First-principles data

formula	space group	functional	remark	result
trigonal MgZnTe2	P3m1, no. 156	PBEsol	-	volume of the unit cell 367.3 Å³; number of formula units Z 3
orthorhombic TaWMo2As4	Pmm2, no. 25	r2SCAN	-	volume of the unit cell 263.3 Å³; number of formula units Z 2
tetragonal Fe3Co3Si2	P-4m2, no. 115	r2SCAN+rVV10	-	volume of the unit cell 86.16 Å³; number of atoms in the cell 8
orthorhombic TiVO4	Aem2, no. 39	r2SCAN	-	volume of the unit cell (Z = 4) 275.8 Å³; volume per atom 11.49 Å³
Ba2BiTaO6	C2/m	OFR2	-	volume of the unit cell (Z = 2) 311.2 Å³
cubic scandium oxide	-	optB88-vdW	-	volume of the unit cell (80 atoms) 957.6 Å³
RbTiCl4	C2/c	r2SCAN+U+rVV10	-	volume of the unit cell 713.3 Å³; number of atoms in the cell 24
Ru2HfGe2	I4/mmm	r2SCAN	-	volume of the unit cell (Z = 2) 164.3 Å³
rhombohedral In2Ga4AlSb7	R3m, no. 160	PET-MAD-S 1.6 (machine-learned potential)	-	volume of the unit cell (hexagonal axes, 42 atoms) 1291 Å³
orthorhombic YGe2	Cmcm, no. 63	r2SCAN	-	volume of the unit cell 258.0 Å³; number of formula units Z 4
rhombohedral Cs4ZnAsP	R3m, no. 160	r2SCANh	-	volume of the unit cell (hexagonal axes, 21 atoms) 935.1 Å³
monoclinic K2SrI2Br2	C2/m, no. 12	r2SCAN+rVV10	-	volume of the unit cell (14 atoms) 525.0 Å³; volume per atom 37.50 Å³
AlB2-type VB2	P6/mmm	PBEsol	-	volume of the unit cell (3 atoms) 23.00 Å³
tetragonal CuGa2AsS2	I-4m2, no. 119	r2SCAN+rVV10	-	volume of the unit cell 236.9 Å³; number of formula units Z 2
MnRuH2	R-3m	r2SCAN	-	volume of the unit cell (hexagonal axes) 98.28 Å³; number of formula units Z 3
hexagonal Y3NiAlS7	P6_3, no. 173	PBE	not the ground state	volume of the unit cell 485.5 Å³; number of formula units Z 2
monoclinic Cs4AuAgAs2	C2/m, no. 12	r2SCAN+D3(BJ)-ATM	-	volume of the unit cell 574.0 Å³; number of atoms in the cell 16
trigonal PbSn2SSe2	P3m1, no. 156	r2SCAN+rVV10	-	volume of the unit cell (6 atoms) 159.6 Å³
monoclinic RbAuBr3	C2/m, no. 12	r2SCAN+rVV10	-	volume of the unit cell (20 atoms) 648.6 Å³
HgF	Fm-3m	rev-vdW-DF2	-	volume of the unit cell (8 atoms) 143.0 Å³
rhombohedral Ga2Al5P4As3	R3m, no. 160	r2SCAN	-	volume of the unit cell (hexagonal axes) 900.0 Å³; number of atoms in the cell 42
hexagonal aluminum diboride (AlB2)	P6/mmm, no. 191	r2SCAN	-	volume of the unit cell 25.35 Å³; number of formula units Z 1
tetragonal Mg2KGaS4	I-42m, no. 121	r2SCAN+rVV10+SOC	-	volume of the unit cell (Z = 2) 363.7 Å³
rhombohedral AlB3N4	R3m, no. 160	MACE-MPA-0 (machine-learned potential)	-	volume of the unit cell (hexagonal axes, 24 atoms) 170.2 Å³
cubic bismuth titanate (Bi4Ti3O12)	I-43d, no. 220	r2SCAN	-	volume of the unit cell 1258 Å³; number of formula units Z 4; volume per atom 16.55 Å³
Mn2FeCo	P4/mmm	PBE	-	volume of the unit cell 91.46 Å³; number of formula units Z 2
cubic Ga4Sb3Bi	P-43m, no. 215	PBE	-	volume of the unit cell 246.8 Å³; number of formula units Z 1; volume per atom 30.85 Å³
monoclinic Sc3Zr2P4	C2/m, no. 12	r2SCAN+rVV10	-	volume of the unit cell 358.9 Å³; number of formula units Z 2
TcH	R-3m	r2SCAN	-	volume of the unit cell (hexagonal axes, 18 atoms) 144.2 Å³
tetragonal zinc oxide (ZnO)	I4/m, no. 87	PBEsol	-	volume of the unit cell (Z = 8) 223.8 Å³
K8Cr4UO18(NO3)2	P-1	r2SCAN	-	volume of the unit cell 623.2 Å³; number of formula units Z 1
rhombohedral AgScSe2	R3m, no. 160	r2SCAN+rVV10	-	volume of the unit cell (hexagonal axes) 281.0 Å³; number of atoms in the cell 12